Simulation summary

[HSE06] Li2Mn3AlO8 [C2/m]: calculated band-gap energy = 2.29 eV